DFT results

When the potassium calcium bismuth arsenide K2Ca2BiAs (P4mm, no. 99) is calculated with DFT (PBEsol), the elastic stiffness constant C33 is 33.08 GPa, the elastic stiffness constant C44 is 6.39 GPa, the Poisson's ratio (Voigt–Reuss–Hill average) is 0.284, the aggregate compressional wave velocity V_P is 3.146 km s⁻¹, the transverse sound velocity v_t of the polycrystalline aggregate is 1.727 km s⁻¹ and the Debye temperature from elastic constants is 173.6 K. When La8Co2Ru (C2/m) is calculated with r2SCAN meta-GGA, the formation energy per atom is -0.05 eV/atom. When RhVO4 (Cmmm) is calculated with r2SCAN meta-GGA, the density of states at the Fermi energy is 0.39 per eV per atom. When a Mg self-interstitial in rubidium magnesium arsenide Rb2Mg5As4 (Cmcm, no. 63) (growth conditions giving the lowest defect formation energy) is calculated with r2SCAN+rVV10 with HSE06 band edges, the formation energy at the VBM for charge state +2 is -0.50 eV.